Simulation summary

compound & symmetry & case & functional & remark & result \\
\hline
tetragonal Sr2Rh4AgSb3 (strontium rhodium silver antimonide) & #115 & - & DFT-r2SCAN & - & DOS at E_F with SOC 0.64 per eV per atom \\
MnRuSe2 & P-4m2 & sheet, 4 layers & rVV10 & - & cleavage energy 0.5 J m-2 \\
half-Heusler LuNiSb & - & valence-band holes & r2SCAN with spin–orbit coupling & The undoped crystal's own electrons and holes change the coefficient by 10 μV/K or more up to 10¹⁸ per cm³ at 300 K, up to 10¹⁹ at 600 K and up to 10²⁰ at 900 K, and the second set's often at heavier doping and lower temperature too. Those values hang on the gap, and on giving electrons and holes the same relaxation time. HSE06 gives these bands a gap of 0.31 eV & largest ratio of power factor to scattering time at 300 K 10 ×10¹⁰ W/(m K² s); largest ratio of power factor to scattering time at 600 K 27 ×10¹⁰ W/(m K² s); largest ratio of power factor to scattering time at 900 K 46 ×10¹⁰ W/(m K² s) \\
Cd4PbTe5 & R-3m & at 4.5 GPa & DFT (LDA) & - & computed band gap 0.0 eV \\
AgCu2PS4 & Pmn21 & interstitial Cu, in the growth that favours it most & r2SCAN with HSE06 band edges & further charges may be stable & defect formation enthalpy with the Fermi energy at midgap 1.73 eV \\
melilite-type Eu2MnSi2O7 & - & - & PBEsol+U & without LO-TO splitting & highest optical phonon frequency at Γ 987 cm^-1 \\
triclinic ordered AgCd0.5Zn1.5GaS4 & #1 & - & DFT-r2SCAN & signs depend on the cell's orientation & r42 -0.31 pm/V; r13 0.24 pm/V; r51 0.23 pm/V; r22 0.12 pm/V; r43 -0.06 pm/V; r41 -0.03 pm/V \\
tetragonal WCr2Be4B4 (tungsten chromium beryllium boride) & #139 & no spin & DFT-r2SCAN & - & G 201 GPa; Young modulus 476 GPa \\
tetragonal SmBi2O4Br & #123 & - & DFT-r2SCAN & - & ε_s 26 \\
orthorhombic Sr3CrP3 (strontium chromium phosphide) & #64 & - & r2SCAN+rVV10 shifted to the HSE06 gap & - & refractive index extrapolated to infinite wavelength 3.39; electronic dielectric constant 11.5; real refractive index (589 nm) 2.68; Δn(λ → ∞) 0.666; birefringence (λ = 589 nm) 0.702; threshold energy for direct absorption of 1 per micrometer 0.74 eV \\
monoclinic HfTi2S6 (hafnium titanium sulfide) & #12 & - & SevenNet-l3i5 (machine-learned potential) & - & formation energy from the elements -1.2 eV/atom \\
tetragonal RbMgH2F & #123 & +2.25% uniaxial strain along [110] & r2SCAN+D4+SOC & - & strain-induced change in total energy 1.799 meV per atom; uniaxial stress (+ tensile, − compressive) 1.854 GPa \\
I41/amd Sn(110) on F-43m ScNiBi(110) & - & - & r2SCAN+rVV10 & - & shortest interfacial contact distance 2.53 Å; interfacial dipole shift 0.49 eV \\
Hf2Ru5InB2 & P4/mbm & - & DFT-r2SCAN & - & ε′(633 nm) 12; ε_2 at 633 nm 16 \\
Mn2Co3Zn3 & Pmmm & - & DFT-r2SCAN & - & hyperbolic spectral bandwidth Δ(ħω) 0.00 eV; average interband ε₂ between 800 and 2500 nm 32 \\
non-crystalline Si8C66H26 (at.%, ρ = 2.274 g/cm³) & - & - & r2SCAN+rVV10 & a learned potential made the glass & Cahill minimum lattice thermal conductivity at 300 K 1.8 W/(m K); high-temperature k_min from the Cahill model 3.2 W/(m K); longitudinal sound speed c_L 10.5 km s⁻¹; transverse speed of sound 5.88 km s⁻¹ \\
Zr4TiZn & P4/mmm & (110) surface, 4.4 Å film & SG4 & - & computed band gap 0.0 eV \\
monoclinic Bi3SbGa2Te9 & #8 & - & DFT-r2SCAN & - & computed band gap 0.3 eV \\
junction between In0.4375Al0.4375Ga0.125As0.875P0.125 and Zn0.5625Cd0.4375S0.375Te0.625, coherently strained to (110)-oriented InP & - & - & HSE06 with spin–orbit coupling & this method failed a lab check: barrier for electrons & ΔE_c (second layer relative to the first layer) 0.112 eV \\
orthorhombic BaCaInN (barium calcium indium nitride) & #63 & - & r2SCAN+rVV10 & - & plasma frequency 2.29 eV; root-mean-square Fermi velocity 3.93 ×10⁵ m/s; ρ_0λ product 41.8 ×10⁻¹⁶ Ω m²; smallest intraband plasma frequency 0.41 eV; maximum plasma frequency 3.07 eV; ρλ product along the best axis 26.1 ×10⁻¹⁶ Ω m² \\
CH8BLiN2O & C2/c & - & r2SCAN+rVV10 & - & energy above the convex hull 270 meV per atom; E_coh 3.84 eV/atom; theoretical density 1.14 g/cm^3 \\
orthorhombic intermetallic TiNi3 & #59 & - & TPSS & - & density of states N(E) averaged over approximately E_F ± 0.2 eV 0.495 states/eV per atom \\
tetragonal ordered Sr0.5Ca0.5O & #129 & 4 + 4 superlattice & DFT-r2SCAN & - & Tr(κ_L)/3 at 300 K 7.261 W/(m K); κ_L (⊥ c, 300 K) 7.804 W/(m K); κ_ph ∥ c at 300 K 6.176 W/(m K); direction-averaged lattice contribution to the thermal conductivity at 300 K with every element isotopically pure 7.294 W/(m K) \\
monoclinic SmTbNBr3 & #12 & - & r2SCAN+rVV10 & - & formation energy from the elements -2.1 eV/atom \\